DFT results

At the PBEsol+DMFT level, TiGeTe in P4/nmm shows an electronic heat capacity coefficient γ of 1.614 mJ/(mol K²).
According to PBEsol+DMFT, Co in No. 225 has an electronic heat capacity coefficient γ of 11.11 mJ/(mol K²). In experiments on Co (P63/mmc), the Sommerfeld coefficient is 4.73 mJ/(mol K²) (low-temperature specific heat).
According to PBEsol+DMFT, Mn8Co2PtFe in No. 6 has an electronic heat capacity coefficient γ of 111.94 mJ/(mol K²).
According to PBEsol+DMFT, TiRhCoGe in R3m (-1.6% biaxial strain in the (0001) plane) has an electronic heat capacity coefficient γ of 33.996 mJ/(mol K²).